1. trigonal YLaBr₂ [P3̄m1]: PBEsol resistivity of a square wire of width 8 nm at room temperature 38.8 micro-ohm cm
2. hexagonal BeZrSi [P6̄m2]: PBEsol resistivity of a square wire of width 8 nm at room temperature 51.4 micro-ohm cm
3. LaGa4 [I4/mmm]: PBEsol resistivity of a square wire of width 8 nm at room temperature 32.8 micro-ohm cm
4. BaAcSb [I4/mmm]: PBEsol resistivity of a square wire of width 8 nm at room temperature 91.4 micro-ohm cm
5. tetragonal PtLaGe [I4₁md]: PBEsol resistivity of a square wire of width 8 nm at room temperature 148.5 micro-ohm cm
6. tetragonal GaZnZr [P4/nmm]: PBEsol resistivity of a square wire of width 8 nm at room temperature 34.3 micro-ohm cm
7. LaPdP [P63/mmc]: PBEsol resistivity of a square wire of width 8 nm at room temperature 80.1 micro-ohm cm
8. cubic Laves phase lanthanum dialuminide [Fd3̄m]: PBEsol resistivity of a square wire of width 8 nm at room temperature 69.9 micro-ohm cm
9. tetragonal ThSbSe [P4/nmm]: PBEsol resistivity of a square wire of width 8 nm at room temperature 26.8 micro-ohm cm
10. TaC [P63/mmc]: PBEsol resistivity of a square wire of width 8 nm at room temperature 36.9 micro-ohm cm
11. TaRh2Ir [P4/mmm]: PBEsol resistivity of a square wire of width 8 nm at room temperature 19.4 micro-ohm cm
12. hexagonal VTiB₄ [P6/mmm]: PBEsol resistivity of a square wire of width 8 nm at room temperature 17.4 micro-ohm cm
13. tetragonal MoGeSi [P4/nmm]: PBEsol resistivity of a square wire of width 8 nm at room temperature 31.1 micro-ohm cm
14. orthorhombic GaRuCoY₂ [Imm2]: PBEsol resistivity of a square wire of width 8 nm at room temperature 55.9 micro-ohm cm
15. Heusler Cu2ZrAl [Fm-3m]: PBEsol resistivity of a square wire of width 8 nm at room temperature 28.3 micro-ohm cm
16. tetragonal PtZr₂ [I4/mmm]: PBEsol resistivity of a square wire of width 8 nm at room temperature 31.9 micro-ohm cm
17. orthorhombic RhV [Cmmm]: PBEsol resistivity of a square wire of width 8 nm at room temperature 26.2 micro-ohm cm
18. ThSi2 [P6/mmm]: PBEsol resistivity of a square wire of width 8 nm at room temperature 23.5 micro-ohm cm
19. orthorhombic Sn₂LaLi [Cmcm]: PBEsol resistivity of a square wire of width 8 nm at room temperature 61.7 micro-ohm cm
20. trigonal Al₂LuSi₂ [P3̄m1]: PBEsol resistivity of a square wire of width 8 nm at room temperature 17.2 micro-ohm cm
21. shandite Sn₂Ni₃S₂: PBEsol resistivity of a square wire of width 8 nm at room temperature 55.3 micro-ohm cm
22. orthorhombic Sn₂BaLi [Cmcm]: PBEsol resistivity of a square wire of width 8 nm at room temperature 71.1 micro-ohm cm
23. cubic copper(II) selenide [F4̄3m]: PBEsol resistivity of a square wire of width 8 nm at room temperature 29.1 micro-ohm cm